Computed values

Q: What does r2SCAN+rVV10 with HSE06 band edges give for a Se-on-Te antisite in monoclinic Cu2HgGeTe2Se2 in C2 (optimal growth conditions for forming the defect)?
A: The formation energy with Fermi level in mid gap is 0.09 eV.

Task: estimate the r2SCAN with HSE06 band edges result for a Mg-for-In substitution in stannite-type CuZn2InS4 (optimal growth conditions for forming the defect) (remark: further charges may be stable).
Answer: formation energy with Fermi level in mid gap 0.23 eV